AgCu2GaTe4 [No. 121] by AM05 → computed band gap 0.0 eV
Ca2Pd6Ge [C2/m] by HSE06 hybrid DFT → computed band gap 0.0 eV
BaSr3Ca2Mo2O12 [No. 160] by HSE06 hybrid DFT → computed band gap 3.4 eV
CaY2O4 [No. 227] by HSE06 hybrid DFT → computed band gap 5.8 eV
LiCd2InTeSe3 [Cm] by r2SCAN meta-GGA → computed band gap 1.5 eV
KGaSe2 [No. 15] by HSE06 hybrid DFT → computed band gap 3.0 eV
Pb3Si5 [I-42m], on the lattice of Sn3Si5 by DFT-LDA → computed band gap 0.0 eV
Pb3CdS2Se2 [R3m], +3.6% shear strain between [11-20] and [1-100] by DD-r²SCANH → computed band gap 1.1 eV
C10H8N4O6V [P21] by HSE06 hybrid DFT → computed band gap 3.1 eV
YAuH2 [No. 129] by DFT (PBEsol) → computed band gap 0.0 eV
CsLiThF6 [No. 149] by r2SCAN meta-GGA → computed band gap 7.0 eV
KSr2ScCl8 [No. 10] by HSE06 hybrid DFT → computed band gap 5.3 eV
Li4Ni5O10 [No. 2] by HSE06 hybrid DFT → computed band gap 2.1 eV
K2Pb3Br8 [C2/m] by HSE06 hybrid DFT → computed band gap 3.8 eV
LiNbIrTl [No. 216] by HSE06 hybrid DFT → computed band gap 1.4 eV
NH4ZrSnF7 [No. 53] by HSE06 hybrid DFT → computed band gap 5.2 eV